Q: What does HSE06, with the vacuum from r2SCAN+rVV10 give for the Al$_2$ZnSb$_2$I$_2$(001) surface (space group #115)?
A: The surface ionization energy (HSE06) is 4.58 eV and the surface electron affinity χ calculated with HSE06 is 3.38 eV.